PBEsol+DMFT at 600 K with a fixed double counting predicts that AlFe$_{10}$B$_{3}$ (space group Fm$\bar{3}$m, cubic) has a proportion of states on the magnetic ions at the poorer edge of the DMFT band gap, defined as 0 if the gap is absent or set by a broad band of 0.00 % and an electronic heat capacity coefficient by DMFT of 293 mJ/(mol K²).
PBEsol+DMFT at 600 K with a fixed double counting predicts that Ti$_{3}$CBi (space group Cmcm, orthorhombic) has a proportion of states on the magnetic ions at the poorer edge of the DMFT band gap, defined as 0 if the gap is absent or set by a broad band of 0.00 % and an electronic heat capacity coefficient by DMFT of 9.0 mJ/(mol K²).
r²SCAN+DMFT at 600 K with a fixed double counting gives Ti5GaSb3 (space group P63/mcm) a proportion of states on the magnetic ions at the poorer edge of the DMFT band gap, defined as 0 if the gap is absent or set by a broad band of 0.00 % and an electronic heat capacity coefficient by DMFT of 9.63 mJ/(mol K²).
r²SCAN+DMFT at 600 K with a fixed double counting gives NiCoV$_{2}$Nb$_{2}$ (space group Amm2, orthorhombic) a proportion of states on the magnetic ions at the poorer edge of the DMFT band gap, defined as 0 if the gap is absent or set by a broad band of 0.00 % and an electronic heat capacity coefficient by DMFT of 16.50 mJ/(mol K²).